At the r2SCAN level, the (100) surface of TiTaMo3 (Fmm2) (9.5 Å film) shows a surface energy of 3.2 J/m².

According to PBEsol, the AlMo6Ti2 (100) surface (C2/m, no. 12) (t_film = 12.1 Å) has a surface energy of 3.5 J/m².

According to PBEsol, the (101) surface of Ga6Sn (P4/nbm) (9.4 Å film) has a surface energy of 0.6 J/m².

At the r2SCAN level, the (1-11) surface of AlNbO3 (P-1) shows a surface energy of 1.1 J/m².

According to r2SCAN, the CoY3Si3 (20-1) surface (C2/m, no. 12) (outermost layer Y, subsurface Y and YSi) has a surface energy of 1.0 J/m².

At the r2SCAN level, the CuNiCoCrH4 (112) surface (I-4m2, no. 119) shows a surface energy of 0.8 J/m².

According to r2SCAN, the W2Ta2B (170) surface (Cmcm, no. 63) has a surface energy of 3.6 J/m².

According to LDA, the GaCd2AgSe4 (100) surface (I-42m, no. 121) (t_film = 6.0 Å) (remark: doubtful: it includes the strain energy of another functional's geometry) has a surface energy of 0.7 J/m².

According to r2SCAN+rVV10, the AlBe4KAsP3 (001) surface (Imm2, no. 44) (remark: may be polar) has a surface energy of 1.1 J/m².

According to r2SCAN, the GaZnLuO4 (11-20) surface (R3m, no. 160) has a surface energy of 1.2 J/m².

According to r2SCAN, the Al3Sc5 (100) surface (C2/m, no. 12) has a surface energy of 1.4 J/m².

According to r2SCAN, the FeV (110) surface (Fd-3m, no. 227) has a surface energy of 2.5 J/m².

At the r2SCAN level, the (11-23) surface of Cs3Mo2N5 (R-3c) shows a surface energy of 0.8 J/m².

According to PBEsol+D3(BJ), the Sn2Ba3 (100) surface (P43212, no. 96) (t_film = 13.1 Å) (remark: doubtful: it includes the strain energy of another functional's geometry) has a surface energy of 0.8 J/m².

According to r2SCAN, the InCdPS (11-20) surface (R3m, no. 160) (t_film = 8.3 Å) has a surface energy of 0.6 J/m².

According to r2SCAN, the Bi2TlNa (111) surface (P4/mmm, no. 123) has a surface energy of 0.2 J/m².

At the r2SCAN level, the Sn2Ba (11-22) surface (P-3m1, no. 164) shows a surface energy of 0.5 J/m².

At the r2SCAN level, the (20-21) surface of LiAgI2 (P3m1) shows a surface energy of 0.2 J/m².

At the HSE06 level, the Pd2RuHf3 (110) surface (P4/mmm, no. 123) (t_film = 4.5 Å) (remark: doubtful: it includes the strain energy of another functional's geometry) shows a surface energy of 1.6 J/m².

According to r2SCAN, the Bi2Ca3O8 (101) surface (I41/a, no. 88) has a surface energy of 0.8 J/m².

According to r2SCAN, the Sn6V6Y (10-11) surface (P6/mmm, no. 191) (outermost layer 2 Sn, subsurface 3 V) has a surface energy of 1.5 J/m².

At the r2SCAN+rVV10 level, the C9S (40-1) surface (C2/m, no. 12) shows a surface energy of 0.2 J/m².

At the r2SCAN+U level, the Fe4O9P2 (001) surface (P21/c, no. 14) (outermost layer O, subsurface a half-occupied layer of Fe2O6 and FeP) shows a surface energy of 0.7 J/m².

At the r2SCAN level, the (112) surface of BaSr2GaO4F (I4/mcm) (ending in half a plane of Ba2Sr2O2 over 2 O) shows a surface energy of 1.0 J/m².